Simulation summary

Calculations on cubic BaSrMg4 (F-43m) with DFT (LDA) yield a volume of the conventional unit cell of 723.3 Å³ and a number of formula units Z of 4. With DFT (r2SCAN), we obtain for NaMoO3 (Pnma) a unit cell volume of 226.4 Å³, a number of formula units Z of 4 and a volume per atom of 11.32 Å³. With DFT (r2SCAN), we obtain for HfWMn (Imma) a unit cell volume of 197.6 Å³ and a number of formula units Z of 4. With r2SCAN+rVV10, we obtain for CsTl4Br5 (P4/mmm) a unit cell volume (Z = 1) of 322.0 Å³. Calculations on K2Cu3InS4 (P42/mcm) with DFT (PBE) yield a unit-cell volume of 428.8 Å³, a number of atoms in the cell of 20 and a volume per atom of 21.44 Å³. Calculations on orthorhombic RaAg2SnTe4 (C2221) with r2SCAN+rVV10 yield a unit cell volume (Z = 4) of 1112 Å³ and a volume per atom of 34.74 Å³. Calculations on trigonal PbGe2 (P-3m1) with PET-OMAD-S (machine-learned potential) yield a cell volume of 171.4 Å³ and a number of formula units Z of 2. With PET-MAD-S 1.6 (machine-learned potential), we obtain for tetragonal Ca2Ru2GaSi (P4mm) a unit cell volume (6 atoms) of 125.4 Å³. Calculations on Ag2SeI4 (I4/m) with r2SCAN+D3(BJ)-ATM yield a unit cell volume (Z = 2) of 479.2 Å³. Calculations on tetragonal Fe8Co (I4/mmm) with DFT (r2SCAN) yield a conventional cell volume (Z = 2) of 209.7 Å³ and a volume per atom of 11.65 Å³. With DFT (r2SCAN), we obtain for triclinic H5As3O10 (triarsenic acid) (P1) a volume of the conventional unit cell (Z = 1) of 208.4 Å³. With HSE06+D3(BJ), we obtain for monoclinic CoAsO4 (C2/m) a unit cell volume (12 atoms) of 120.8 Å³. Calculations on triclinic Lu(IO3)(SO4) (P-1) with r2SCAN+rVV10 yield a unit cell volume of 283.4 Å³ and a number of atoms in the cell of 20. With r2SCAN+rVV10, we obtain for ZrSnF6 (P2/c) a cell volume V (16 atoms) of 214.9 Å³. With DFT (PBEsol), we obtain for monoclinic Zn2HgIn3P3S3 (Cm) a cell volume of 562.2 Å³ and a number of formula units Z of 2. Calculations on Pt7ZnCu (P312) with SOGGA11 yield a cell volume V of 133.0 Å³ and a number of formula units Z of 1. Calculations on Ge2IrReS2 (Pm) with r2SCAN+rVV10 yield a volume of the unit cell of 97.14 Å³ and a number of atoms in the cell of 6. Calculations on CaSnO3 (Cmcm) with PET-OMat-S+D3(BJ) (machine-learned potential) yield a cell volume V (Z = 4) of 247.6 Å³. With DFT (PBEsol), we obtain for CaMnO3 (I4/mcm) a unit-cell volume of 202.4 Å³ and a number of atoms in the cell of 20. Calculations on RbKNpBr6 (P-31c) with r2SCAN+rVV10 yield a cell volume V of 720.2 Å³ and a number of atoms in the cell of 18. Calculations on hexagonal Mg4LaFe (P-62m) with DFT (PBE) yield a volume of the unit cell (18 atoms) of 419.4 Å³. With DFT (LDA), we obtain for rock-salt LaSb (Fm-3m) a cell volume (Z = 4) of 261.6 Å³. Calculations on Nb2MoB (Cmcm) with DFT (r2SCAN) yield a cell volume V of 226.4 Å³ and a number of atoms in the cell of 16. Calculations on rhombohedral YCoNi2 (R3m) with DFT (PBE) yield a volume of the conventional unit cell (hexagonal axes) of 1034 Å³ and a number of atoms in the cell of 72. With rev-vdW-DF2, we obtain for monoclinic Ca4GdO(BO3)3 (GdCOB) (Cm) a volume of the conventional unit cell of 450.7 Å³ and a number of formula units Z of 2. Calculations on triclinic La11CoNiSb10Te (P1) with DFT (r2SCAN) yield a unit cell volume of 783.4 Å³ and a number of formula units Z of 1. Calculations on PtPdSn4 (P4/mmm) with PET-OMat-S (machine-learned potential) yield a cell volume V of 140.8 Å³, a number of formula units Z of 1 and a volume per atom of 23.47 Å³. Calculations on monoclinic Sn3Ge4S7 (C2/m) with PET-OMat-S (machine-learned potential) yield a unit cell volume of 624.0 Å³, a number of atoms in the cell of 28 and a volume per atom of 22.28 Å³. With DFT (LDA), we obtain for cubic PtSi2 (Fm-3m) a cell volume V of 188.7 Å³, a number of formula units Z of 4 and a volume per atom of 15.72 Å³. Calculations on monoclinic Ra5PS3 (Cm) with r2SCAN+rVV10 yield a unit-cell volume (18 atoms) of 729.5 Å³. Calculations on trigonal Hf4Cr2CN (P-3m1) with DFT (PBE) yield a cell volume (Z = 1) of 124.8 Å³. With hybrid DFT (HSE06), we obtain for tetragonal V2In (I4/mmm) a volume of the conventional unit cell of 94.30 Å³, a number of atoms in the cell of 6 and a volume per atom of 15.72 Å³.